formula  symmetry  theory  unsigned on-site spin magnetic moment (Tl, w/ SOC) [μB]
TlGa2Cl8  C2/m  r2SCAN+rVV10  0.25